Simulation summary

compound & symmetry & case & theory & remark & result \\
\hline
Na4OsO5 & I4 & - & r2SCAN meta-GGA & - & energy of formation -1.6 eV/atom \\
Pt2Cu3Au & P4/mmm & - & r2SCAN meta-GGA & - & energy of formation -0.1 eV/atom \\
a-C:H (43 at.% H, ρ = 1.825 g/cm³) & - & - & r²SCAN+rVV10 & a learned potential made the glass & harmonic heat capacity (100 K) 0.236 J/(g K); harmonic heat capacity (150 K) 0.424 J/(g K); harmonic heat capacity (200 K) 0.616 J/(g K); harmonic heat capacity (250 K) 0.814 J/(g K); harmonic heat capacity (300 K) 1.01 J/(g K); harmonic heat capacity (400 K) 1.39 J/(g K) \\
Ag$_6$Au intermetallic & R$\bar{3}$m & - & r2SCAN meta-GGA & - & states at the Fermi level per eV per atom of its element (Ag 4d) 0.036; states at the Fermi level per eV per atom of its element (Au 5d) 0.058 \\
scandium gallium telluride Sc$_6$GaTe$_5$ & C2/m & - & r²SCAN+rVV10 & - & volume 25 Å³/atom \\
C10H12ClNO3 & P21 & - & HSE06 hybrid DFT & - & calculated band gap 4.8 eV \\
gallium hafnium telluride GaHf$_2$Te$_4$ & C2/m & - & r²SCAN+rVV10 & - & states at the Fermi level 0.35 per eV per atom \\
Ba$_3$PN & P6$_3$/mmc & - & r²SCAN+rVV10 & - & energy above hull 14 meV/atom; cohesive energy 3.98 eV/atom; density 5.25 g/cm³ \\
yttrium gallium iridium oxide YGaIrO$_6$ & P$\bar{3}$1c & at 600 kelvin & r2SCAN meta-GGA & - & cubic forces at classical thermal displacements percent of harmonic 21; four phonon percent of heat carrying phonons scattering 6; tunnelling percent of conductivity 13 \\
GeSe monolayer contacted by TiS$_2$ & - & - & r²SCAN+rVV10 with HSE06 band edges & this method failed a lab check: a barrier's change between two contacts, against spectra & electron barrier 1.81 eV; hole barrier 0.06 eV \\
Y$_6$SiS$_5$ & C2/m & - & HSE06 hybrid DFT & - & calculated band gap 0.0 eV \\
zinc iron aluminum oxide Zn$_2$FeAl$_3$O$_8$ & R$\bar{3}$m & at 300 kelvin & r²SCAN+U & - & frequency below which heat is carried in 100 nm grains (50%) 121 cm-1; frequency below which heat is carried in 100 nm grains (90%) 319 cm-1 \\
strontium bismuth oxide Sr$_3$Bi$_2$O & Pbam & - & r²SCAN+rVV10 & - & energy of formation -1.6 eV/atom \\
C$_{26}$H$_{22}$N$_6$ & P$\bar{1}$ & - & r²SCAN+rVV10 & - & elastic constant (C24) -1.2 GPa; elastic constant (C25) 0.4 GPa; elastic constant (C26) -3.5 GPa; elastic constant (C34) -5.3 GPa; elastic constant (C35) -3.1 GPa; elastic constant (C36) 1.6 GPa \\
zinc titanium oxide Zn$_2$TiO$_4$ & P4$_3$22 & at 300 kelvin & r2SCAN meta-GGA & - & median free path (heat carriers) 95 nm; median speed (heat carriers) 3.5 km/s; median lifetime (heat carriers) 26 ps \\
Co$_6$NiRh intermetallic & P$\bar{6}$m2 & - & r2SCAN meta-GGA & - & site moments (Ni) 0.76 μB; site moments (Rh) 0.72 μB \\
LaIrPt intermetallic & P$\bar{6}$m2 & - & r2SCAN meta-GGA & - & interband ε2 (3 eV) 22; interband ε2 (5 eV) 7.0 \\
yttrium gallium selenide Y$_2$GaSe & Cmcm & - & r2SCAN meta-GGA & - & absorption of a small sphere in water (400 to 700 nm) 24 μm²/μm³; absorption of a small sphere in water (700 to 1350 nm) 9.2 μm²/μm³ \\
MgCaGe2P4 & I-4 & - & optPBE-vdW & - & energy of formation -0.4 eV/atom \\
ZnSnO3 & - & sheet, two layers, parallel, O over Zn & rev-vdW-DF2 & - & calculated band gap 0.0 eV \\
Zn$_3$Se$_2$S & Cc & - & HSE06 hybrid DFT & - & net moment 0.0 μB/atom \\
Ca$_4$PtAg$_3$ intermetallic & P4/mmm & - & r2SCAN meta-GGA & - & permittivity at 633 nm (ε1) -12; permittivity at 633 nm (ε2) 9.9 \\
Ag$_3$BS$_4$ & Pmn2$_1$ & - & r2SCAN meta-GGA & - & reflectance (450 nm) 10 %; reflectance (550 nm) 11 %; reflectance (633 nm) 28 %; reflectance (650 nm) 31 % \\
RbCeBr5 & C2/c & - & r²SCAN + spin-orbit coupling & - & valence spin splitting 0.00 meV; valence spin splitting coefficient α 0.00 eV Å; conduction spin splitting 0.00 meV; conduction spin splitting coefficient α 0.00 eV Å \\
K$_2$Sn(BO$_3$)$_2$ & R$\bar{3}$m & - & r2SCAN meta-GGA & - & elastic constant (C11) 266 GPa; elastic constant (C12) 87.2 GPa; elastic constant (C13) 36.4 GPa; elastic constant (C33) 75.3 GPa; elastic constant (C44) 10.5 GPa; elastic constant (C14) -0.4 GPa \\
SrPd4O8 & R-3m & - & r2SCAN meta-GGA & - & electron mass (in the ab plane) 4.0 m_e; electron mass (along c) 17 m_e \\
Zr$_2$CuZn$_6$ intermetallic & P6/mmm & - & PET-OMAD-S (machine-learned potential) & - & elastic constant C44 31.89 GPa; Poisson's ratio (Hill average) 0.324; longitudinal speed of sound in a polycrystal 4.463 km/s; transverse speed of sound in a polycrystal 2.278 km/s; elastic Debye temperature 305.6 K \\
a-GaO (atomic ratio Ga:O = 40:60) & - & In atom occupying a Ga site, avg. over sites & HSE06 hybrid DFT & this method failed its lab check; a learned potential made the glass; only 3 of 6 sites gave a value; often metastable & transition level above valence band (0/-1) 4.79 eV; transition level below conduction band (0/-1) -1.07 eV; transition level above valence band (-1/-2) 3.33 eV; transition level below conduction band (-1/-2) 0.39 eV \\
Li$_2$PbSiSeS$_3$ & Cm & - & r2SCAN meta-GGA & - & energy of formation -1.1 eV/atom \\
GaN with an amorphous In$_{0.7}$Er$_{0.3}$O$_{1.5}$ overlayer & - & - & r²SCAN with hybrid band edges & a learned potential made the glass; 4f levels left out & hole barrier 1.359 eV \\
strontium calcium zinc phosphide SrCaZnP$_2$ & Cmc2$_1$ & La atom occupying a Sr lattice site, at the allowed chemical potentials that minimize its formation energy & r²SCAN with HSE06 band edges & - & formation energy with Fermi level at valence band top (charge +1) -0.30 eV; formation energy with Fermi level at valence band top (charge 0) 0.68 eV \\
strontium palladium germanide Sr$_3$Pd$_4$Ge$_4$ & I$\bar{4}$3m & - & r2SCAN meta-GGA & - & quadrupole coupling size (Pd) 18.3 MHz; highest NQR line (Pd) 5.49 MHz; field gradient Vzz (Ge) -7.70 ×10²¹ V/m²; field gradient's asymmetry (Ge) 0.00; quadrupole coupling size (Ge) 36.5 MHz; highest NQR line (Ge) 6.08 MHz \\